Computed values

formula  symmetry  theory  cohesive energy of the solid [eV per atom]
CrTiO3F  Cc  PBE  5.98
Si$_3$BC$_3$P  P3m1  r2SCAN  6.07